DFT results

CaV4O9 (P4/n), at 600 K
functional: r2SCAN+U
median group velocity v_g of the heat carriers in the most thermally resistive direction: 2.0 km/s
median τ_ph (heat carriers, lowest-κ direction): 4.9 ps

LiLa₂FeO₆ (R3̄), neutral interstitial Li, 40-atom cell
functional: r2SCAN
remark: not the ground state
total magnetization of the cell: 11 Bohr magnetons
highest spin moment of any atom: 2.417 Bohr magnetons

Zr4TiFe5 (P4/mmm)
functional: r2SCAN
plasma frequency: 5.15 eV
root-mean-square Fermi velocity: 4.43 ×10⁵ m/s
product of resistivity and mean free path: 9.14 ×10⁻¹⁶ Ω m²
minimum plasma energy ħω_p: 4.40 eV
maximum plasma frequency: 5.49 eV
resistivity–mean free path product along the best axis: 7.95 ×10⁻¹⁶ Ω m²

Hg₂SeTe (R3m), +3% biaxial strain in the (11-20) plane
functional: r2SCAN
computed VBM–CBM gap: 0.0 eV

Bi₂WO₇ (Fmm2)
functional: r2SCAN+rVV10
density: 8.33 g cm⁻³
decomposition energy ΔE_d (compound minus competing phases): 68 meV/atom
E_coh: 4.99 eV/atom
total DOS at the Fermi energy: 0.02 per eV per atom

FeNi₃ (Pmmn)
functional: PBEsol
bulk resistivity at room temperature: 3 μΩ·cm

HfO₂–SiO₂ glass (61 mol% HfO₂, 39 mol% SiO₂)
functional: r2SCAN+rVV10
remark: a learned potential made the glass
mean Born effective charge of hafnium: 4.77 e
mean Born effective charge of oxygen: -2.15 e
mean Born effective charge of silicon: 3.57 e

CsBCl₄ (P4₂/nmc)
functional: r2SCAN+rVV10
formation energy per atom: -1.6 eV/atom
experimental value: CsBCl4 (phase not stated): formation enthalpy = -225 kcal/mol